First-principles data

Compound	Space group	Functional	Result
FePd2Te2	#72	DFT (r2SCAN)	sizes of spin moments (with spin-orbit coupling, Fe) 2.95 μB; net spin moment (with spin-orbit coupling) 2.89 μB per formula unit
Tl2BaPaSe4	#10	r²SCAN+rVV10	sizes of spin moments (with spin-orbit coupling, Pa) 0.76 μB; net spin moment (with spin-orbit coupling) 0.91 μB per formula unit
Ti4Pt5Al	#123	DFT (r2SCAN)	sizes of spin moments (with spin-orbit coupling, Ti) 0.50 μB
NaLi2PuCl8	P-1	r²SCAN+rVV10	sizes of spin moments (with spin-orbit coupling, Pu) 2.98 μB; net spin moment (with spin-orbit coupling) 2.86 μB per formula unit
RbTl2WF6	#12	r²SCAN+U	sizes of spin moments (with spin-orbit coupling, W) 1.48 μB; net spin moment (with spin-orbit coupling) 2.96 μB per formula unit
TiRhSn	#194	DFT (r2SCAN)	sizes of spin moments (with spin-orbit coupling, Ti) 0.35 μB
V12Pt3As	#47	DFT (r2SCAN)	sizes of spin moments (with spin-orbit coupling, V) 0.00 μB
K3Ce2PaSe6	#12	r²SCAN+rVV10	sizes of spin moments (with spin-orbit coupling, Ce) 1.12 μB; sizes of spin moments (with spin-orbit coupling, Pa) 1.14 μB; net spin moment (with spin-orbit coupling) 3.88 μB per formula unit
Sc6HfZr2	#12	DFT (r2SCAN)	sizes of spin moments (with spin-orbit coupling, Sc) 0.28 μB; net spin moment (with spin-orbit coupling) 2.87 μB per formula unit
Ce3ScHf2P6	C2/m	DFT (r2SCAN)	sizes of spin moments (with spin-orbit coupling, Ce) 0.84 μB
GdNpO4	#123	r²SCAN+U	sizes of spin moments (with spin-orbit coupling, Gd) 6.84 μB; sizes of spin moments (with spin-orbit coupling, Np) 1.81 μB; net spin moment (with spin-orbit coupling) 8.85 μB per formula unit
Gd2MnSbO7	#74	r²SCAN+U	sizes of spin moments (with spin-orbit coupling, Gd) 6.81 μB; sizes of spin moments (with spin-orbit coupling, Mn) 3.44 μB; net spin moment (with spin-orbit coupling) 10.97 μB per formula unit
LiPbCeBr6	P-31c	r²SCAN+U	sizes of spin moments (with spin-orbit coupling, Ce) 1.00 μB; net spin moment (with spin-orbit coupling) 0.99 μB per formula unit
MnRh2IrO8	#65	r²SCAN+U	sizes of spin moments (with spin-orbit coupling, Mn) 2.62 μB; sizes of spin moments (with spin-orbit coupling, Rh) 0.17 μB; sizes of spin moments (with spin-orbit coupling, Ir) 0.25 μB; net spin moment (with spin-orbit coupling) 1.66 μB per formula unit
NpPo	R-3m	r²SCAN+rVV10	sizes of spin moments (with spin-orbit coupling, Np) 3.92 μB
WMnB2	#38	DFT (r2SCAN)	sizes of spin moments (with spin-orbit coupling, Mn) 2.60 μB
RhSnRuO6	#102	DFT (r2SCAN)	sizes of spin moments (with spin-orbit coupling, Rh) 0.27 μB; sizes of spin moments (with spin-orbit coupling, Ru) 0.86 μB; net spin moment (with spin-orbit coupling) 1.01 μB per formula unit
Ag2Bi2NpS6	C2/m	r²SCAN+rVV10	sizes of spin moments (with spin-orbit coupling, Np) 2.81 μB
Rb3Y2NpTe6	#12	r²SCAN+rVV10	sizes of spin moments (with spin-orbit coupling, Np) 3.70 μB; net spin moment (with spin-orbit coupling) 3.88 μB per formula unit
Li3YPu2S6	#12	DFT (r2SCAN)	sizes of spin moments (with spin-orbit coupling, Pu) 4.53 μB
Sr2LuReO6	#2	DFT (r2SCAN)	sizes of spin moments (with spin-orbit coupling, Re) 0.83 μB
Hg2NpO4	#2	r²SCAN+rVV10	sizes of spin moments (with spin-orbit coupling, Np) 0.90 μB
MnPd2Au9	#123	DFT (r2SCAN)	sizes of spin moments (with spin-orbit coupling, Mn) 4.35 μB; net spin moment (with spin-orbit coupling) 4.54 μB per formula unit
RbTlWCl6	#163	r²SCAN+U+rVV10	sizes of spin moments (with spin-orbit coupling, W) 1.22 μB